r²SCAN with HSE06's shift gives amorphous Zr68La32 oxynitride with 29% N (remark: a learned potential made the glass) a theoretical Tauc-plot optical bandgap of 3.416 eV and a RI at 633 nm of 2.362.